Simulation summary

Q: What does r2SCAN give for Zr<sub>4</sub>BN<sub>3</sub> (space group Pm-3m)?
A: The energy of formation is -1.67 eV per atom.

Q: What does r²SCAN+rVV10 give for cesium thallium copper iodide (CsTlCu<sub>2</sub>I<sub>4</sub>) (space group I222)?
A: The quadrupole coupling size (I) is 454 MHz and the highest NQR line (I) is 129 MHz.

Q: What does r²SCAN with HSE06 band edges give for S<sub>O</sub> in Y<sub>3</sub>ONS<sub>2</sub> (space group C2/m)?
A: The zero phonon line (electron capture at charge +1) is 2.60 eV, the relaxation energy (electron capture at charge +1) is 0.44 eV, the mean phonon energy (electron capture at charge +1) is 45 meV, the lower bound on the Huang Rhys factor (electron capture at charge +1) is 9.7, the classical barrier to nonradiative capture (electron capture at charge +1) is 2.64 eV and the emission peak if radiative (electron capture at charge +1) is 2.16 eV.

Task: estimate the r2SCAN result for Zr2Si (space group Pnma).
Answer: states at the Fermi level 0.73 per eV per atom

Q: What does r²SCAN+U give for calcium cobalt oxide (CaCo<sub>4</sub>O<sub>8</sub>) (space group C2/m)?
A: The volume is 11.5 Å³ per atom.

Q: What does r2SCAN give for Sc<sub>6</sub>Rh<sub>2</sub>In intermetallic (space group Immm)?
A: The shear modulus is 31 GPa and the Young's modulus is 84 GPa.

Q: What does PET-OMat-S (machine-learned potential) give for PdNi<sub>2</sub>Al intermetallic (space group P4/mmm) (-1% [001] uniaxial strain) (remark: without LO-TO splitting)?
A: The top optical phonon is 302 cm⁻¹.

Q: What does r2SCAN give for Cu8TeS5 (space group F-43m)?
A: The interband ε2 (0.5 eV) is 52, the interband ε2 (0.75 eV) is 56, the interband ε2 (1 eV) is 19, the interband ε2 (1.25 eV) is 6.3, the interband ε2 (1.5 eV) is 2.8 and the interband ε2 (2 eV) is 1.4.